Ca₂VO₃ (space group #164); Boltzmann equation in r2SCAN (remark: without scattering by spins); κ_ph anisotropy (most conductive over least conductive direction) at T = 300 K in r2SCAN: 1.09; lattice thermal conductivity along the least conductive direction at 300 K (r2SCAN): 23.2 W/(m·K); Tr(κ_L)/3 at 300 K from DFT (r2SCAN) and the Boltzmann transport equation: 24.67 W/(m·K)
rhombohedral BiFeO₃(112̄0) on an orthorhombic BaB₂Se₆(001) substrate; r2SCAN+rVV10; shortest interfacial contact distance: 2.55 Å
Ba₂BN₂F (space group #62), beryllium replacing boron (BeB); r2SCAN with HSE06 band edges; ZPL energy for electron capture by the 0 charge state: 2.68 eV; reorganisation energy λ for electron capture by a centre of charge 0: 0.61 eV; average vibrational quantum for electron capture by a centre of charge 0: 48 meV; Huang–Rhys factor (lower bound) for electron capture in the 0 charge state: 12.6; classical CC-diagram barrier to nonradiative electron trapping by a defect of charge 0: 1.75 eV; emission maximum assuming radiative electron capture by a center of charge 0: 2.07 eV
Hf₂S₂TeSe, atomically thin sheet; MS2 (remark: doubtful: it includes the strain energy of another functional's geometry); ΔE_f: -1.38 eV per atom